amorphous W46Ta29N15Co10 by r²SCAN (remark: a learned potential made the glass) => volumetric mass density 16.2 g/cc
Sc₃Zn₃O (Fd3̄m, No. 227) by r²SCAN => crystal density 5.40 g/cc, energy above the convex hull of competing phases -8 meV/atom, cohesive energy 4.00 eV per atom, electronic density of states at the Fermi level N(E_F) 0.51 per eV per atom
Ca₂Au₉Zn₃ (C222, No. 21) by r²SCAN => crystal density 13.1 g/cc
CdZnAs₄ (P2₁/c, No. 14) by r2SCAN+rVV10 => crystal density 5.32 g/cc, energy above the convex hull of competing phases 1 meV/atom, cohesive energy 2.71 eV per atom
K4Al3Si3O12 (P-43n) by r²SCAN => crystal density 2.14 g/cc, energy above the convex hull of competing phases 16 meV/atom, cohesive energy 5.71 eV per atom, electronic density of states at the Fermi level N(E_F) 0.01 per eV per atom
In₃NiAl₃Ge₂ (P6̄2m, No. 189) by r²SCAN => crystal density 6.216 g/cc, mean nearest-neighbour (NN) spacing 2.627 angstrom, cell parameter a 6.910 angstrom, cell length c 4.065 angstrom, mean distance between the nickel site and the 9 closest atoms 2.600 angstrom
Cd₃HgS₃Se (P3m1, No. 156) by r²SCAN => crystal density 5.605 g/cc, mean nearest-neighbour (NN) spacing 2.565 angstrom, cell parameter a 4.215 angstrom, cell length c 13.73 angstrom, mean distance between the mercury site and the 4 closest atoms 2.574 angstrom
amorphous 66.2SiO₂–25Al₂O₃–8.8ZrO₂ (mol%) by r2SCAN+rVV10 (remark: a learned potential made the glass) => mass per unit volume 2.712 g/cc, tensile modulus 88.118 GPa, average coordination number of the cations 4.299, bond length averaged over all bonds 1.743 angstrom, energy of formation -3.067 eV per atom
amorphous Si24.5Al15.7O34.7N25.1 by r2SCAN+rVV10 (remark: a learned potential made the glass) => volumetric mass density 2.88 g/cc
CoGeTe (Pbca, No. 61) by r2SCAN+rVV10 => crystal density 8.18 g/cc, energy above the convex hull of competing phases 7 meV/atom, cohesive energy 4.01 eV per atom
Cd₅TeSe₄ (I4̄m2, No. 119) by r²SCAN => crystal density 5.56 g/cc, energy above the convex hull of competing phases 9 meV/atom, cohesive energy 2.49 eV per atom
La4Mg3Fe (P4/mmm) by r²SCAN => crystal density 4.76 g/cc
hafnium titanate (HfTiO₄) (P2/c, No. 13) by r²SCAN => crystal density 7.67 g/cc, energy above the convex hull of competing phases 17 meV/atom, cohesive energy 7.28 eV per atom [observed: HfTiO4 (Pbcn): density 7.21 g/cm³]
CsB₄C₂N₃ (C2/c, No. 15) by r²SCAN => crystal density 2.61 g/cc, energy above the convex hull of competing phases -46 meV/atom
CaNi₂O₄ (I4₁/amd, No. 141) by r2SCAN+U (remark: elastically unstable) => crystal density 4.65 g/cc
copper(I) dichromate (Cu₂Cr₂O₇) (C2/c, No. 15) by r2SCAN+U => crystal density 4.10 g/cc